Simulation summary

| Compound | Symmetry | Method | Remark | Result | experiment |
|---|---|---|---|---|---|
| SiNF | R3m | r2SCAN+rVV10 | - | mass density 2.99 g/cm^3; formation energy with respect to competing phases 117 meV per atom; cohesion energy 5.61 eV/atom | - |
| Mn₂TiWO₆ | P2₁/c, #14 | r2SCAN+U | - | mass density 6.73 g/cm^3; formation energy with respect to competing phases 82 meV per atom | - |
| Ca₂Pd₂CoNiP₄ | C222, #21 | DFT (r2SCAN) | - | mass density 5.747 g/cm^3; mean nearest-neighbour distance 2.458 Å; length of lattice vector a 5.674 Å; lattice parameter b 9.583 Å; unit cell dimension c 5.682 Å; average nearest-neighbor distance around Ni (CN = 4) 2.388 Å | - |
| TiW2O7 | P21/c | r2SCAN+U+rVV10 | - | mass density 7.77 g/cm^3; formation energy with respect to competing phases 20 meV per atom | - |
| Ti₄MnC₃ | P6₃/mmc, #194 | DFT (r2SCAN) | - | mass density 4.87 g/cm^3; formation energy with respect to competing phases 61 meV per atom; cohesion energy 6.37 eV/atom; total DOS at the Fermi energy 0.41 per eV per atom | - |
| melt-quenched amorphous germanium-tellurium-selenium (31 at.% Ge, 50 at.% Te and 19 at.% Se) | - | r2SCAN+rVV10 | a learned potential made the glass | ρ 5.09 g/cm^3 | - |
| amorphous Zr39Te61 oxide | - | r2SCAN+rVV10 | a learned potential made the glass | ρ 5.246 g/cm^3; Young's modulus 55.506 GPa; avg. CN of cations 4.855; mean bond length 2.040 Å; energy of formation -2.082 eV/atom | - |
| ZnInGa₂As₃Te | Cmc2₁, #36 | r2SCAN+rVV10 | - | mass density 5.53 g/cm^3; formation energy with respect to competing phases 53 meV per atom; cohesion energy 3.15 eV/atom | - |
| Ca₂NbN₂ | P3̄m1, #164 | r2SCAN+rVV10 | - | mass density 4.16 g/cm^3; formation energy with respect to competing phases 104 meV per atom; cohesion energy 5.25 eV/atom; total DOS at the Fermi energy 0.61 per eV per atom | - |
| stannite CuZn₂InS₄ | I4̄2m, #121 | DFT (r2SCAN) | - | mass density 4.46 g/cm^3; formation energy with respect to competing phases 5 meV per atom; cohesion energy 3.43 eV/atom | - |
| Bi₂NiO₅ | P1̄, #2 | r2SCAN+U+rVV10 | - | mass density 9.12 g/cm^3; formation energy with respect to competing phases 45 meV per atom | - |
| Cr₂Ge | Pmmn, #59 | DFT (r2SCAN) | - | mass density 6.51 g/cm^3; cohesion energy 3.63 eV/atom; total DOS at the Fermi energy 0.717 per eV per atom | - |
| amorphous Co75B18Hf7 | - | DFT (r2SCAN) | a learned potential made the glass | ρ 9.272 g/cm^3; energy of formation -0.040 eV/atom | - |
| Ti₂Mn₃Co | P6₃/mmc, #194 | DFT (r2SCAN) | - | mass density 6.21 g/cm^3; cohesion energy 4.14 eV/atom; total DOS at the Fermi energy 0.74 per eV per atom | - |
| Sc₈ThN₉ | I4/mmm, #139 | DFT (PBEsol) | - | mass density 5.53 g/cm^3; formation energy with respect to competing phases 74 meV per atom; total DOS at the Fermi energy 0.11 per eV per atom | - |
| rutile titanium dioxide | - | r2SCAN+rVV10 | - | mass density 4.28 g/cm^3; cohesion energy 6.91 eV/atom | density = 4.26 g/cm³ (rutile, specific gravity), cohesive energy = 6.6 eV per atom (rutile) |